[GGA-PBEsol] hexagonal LaPd2Ga (P63/mmc): lowest optical-branch frequency at the BZ center (negative for an imaginary mode) = 52.12 cm-1, ρab (phonon-limited, 300 K) = 16.28 μΩ-cm, phonon-limited electrical resistivity ρc at 300 K = 40.48 μΩ-cm, electron-phonon interaction constant lambda = 0.389, electron mean free path (EMFP) at 300 K = 6.905 nm
[PET-OMAD-S (machine-learned potential)] rhombohedral Sr3CuAg2As3 (R32), -2% biaxial strain in the (10-10) plane: lowest optical-branch frequency at the BZ center (negative for an imaginary mode) = 61.02 cm-1
[HSE] RbIn4I5 (I4/m): lowest optical-branch frequency at the BZ center (negative for an imaginary mode) = 17.38 cm-1
[Stillinger-Weber (force field)] trigonal Cd3ZnSe3Te (P3m1): lowest optical-branch frequency at the BZ center (negative for an imaginary mode) = 46.45 cm-1
[GGA-PBEsol] rhombohedral Sc4S (R-3m): lowest optical-branch frequency at the BZ center (negative for an imaginary mode) = 80.74 cm-1
[r²SCAN] trigonal Be3Mg5S6Se2 (P3m1): lowest optical-branch frequency at the BZ center (negative for an imaginary mode) = 28.91 cm-1
[r²SCAN] Si4Ge3Sn (Cm), -1% biaxial strain in the (001) plane: lowest optical-branch frequency at the BZ center (negative for an imaginary mode) = 33.27 cm-1
[PET-OMAD-S (machine-learned potential)] tetragonal ordered MgZr0.5Ti0.5 (P4mm): lowest optical-branch frequency at the BZ center (negative for an imaginary mode) = 120.7 cm-1
[HSE12] rhombohedral VTa2N3 (R32): lowest optical-branch frequency at the BZ center (negative for an imaginary mode) = 238.7 cm-1
[SevenNet-l3i5+D3(BJ) (machine-learned potential)] VF5 (P4/n), at 3 GPa (remark: doubtful: it relaxed to a cell whose proportions differ from the given one's by over 8%): lowest optical-branch frequency at the BZ center (negative for an imaginary mode) = 104.4 cm-1
[HSE] C15 TaCr2, +2.25% biaxial strain in the (111) plane: lowest optical-branch frequency at the BZ center (negative for an imaginary mode) = 145.7 cm-1
[PET-OMat-S (machine-learned potential)] orthorhombic Pd5In (Cmmm): lowest optical-branch frequency at the BZ center (negative for an imaginary mode) = 114.0 cm-1
[r²SCAN] orthorhombic GeSe2 (C2221), on the lattice of SiSe2: lowest optical-branch frequency at the BZ center (negative for an imaginary mode) = -46.95 cm-1, ε∞ (isotropic average) = 7.409, directionally averaged long-wavelength refractive index = 2.722 [observed: unstrained GeSe2 (phase not stated): refractive index 2.65 (at 589 nm, least principal value)]
[GGA-PBEsol] tetragonal AlPN2 (P-4m2): lowest optical-branch frequency at the BZ center (negative for an imaginary mode) = -389.8 cm-1
[GGA-PBEsol] monoclinic RaN2 (C2/c): lowest optical-branch frequency at the BZ center (negative for an imaginary mode) = 67.47 cm-1
[r2SCAN+rVV10] orthorhombic FeGeO3 (Pmma), on the lattice of CuGeO3: lowest optical-branch frequency at the BZ center (negative for an imaginary mode) = -247.5 cm-1
[r²SCAN] MgPb2ZnTe4 (R3m), on the lattice of MgHg2ZnTe4: lowest optical-branch frequency at the BZ center (negative for an imaginary mode) = -37.21 cm-1
[GGA-PBEsol] tetragonal V3Mo2Pd (P4/mmm): lowest optical-branch frequency at the BZ center (negative for an imaginary mode) = 81.54 cm-1
[PET-MAD-S 1.6 (machine-learned potential)] monoclinic Na2CaHfTe4 (P2/m), at 6 GPa: lowest optical-branch frequency at the BZ center (negative for an imaginary mode) = 44.73 cm-1
[r²SCAN] GaN, +4.5% shear strain between [0001] and [1-100]: lowest optical-branch frequency at the BZ center (negative for an imaginary mode) = 136.8 cm-1, mean phonon thermal conductivity κph at a temperature of 300 K = 224.9 W/(m K), lattice thermal conductivity κ⊥ (normal to c) at 300 K = 229.1 W/(m K), lattice thermal conductivity parallel to c (300 K) = 216.6 W/(m K), orientation-averaged phonon thermal conductivity at 300 K for isotopically pure material = 312.4 W/(m K) [observed: GaN (P63mc): thermal conductivity 2 W/(cm K) (single crystal, 1e+18 carriers per cm³, in the basal plane, 298 K, n-type, laser flash); unstrained GaN (P63mc): thermal conductivity 2 W/(cm K) (approximate), thermal conductivity 200 W/(m K) (along c)]
[MACE-MPA-0+D3(BJ) (machine-learned potential)] monoclinic CdZn5SSe5 (Pm): lowest optical-branch frequency at the BZ center (negative for an imaginary mode) = 37.64 cm-1
[r²SCAN] tetragonal BaNiRhP2 (I-4m2): lowest optical-branch frequency at the BZ center (negative for an imaginary mode) = 84.31 cm-1
[r²SCAN] roquesite (CuInS2), -3% biaxial strain in the (100) plane: lowest optical-branch frequency at the BZ center (negative for an imaginary mode) = 67.26 cm-1
[HISS] IrGaGe (F-43m): lowest optical-branch frequency at the BZ center (negative for an imaginary mode) = 170.1 cm-1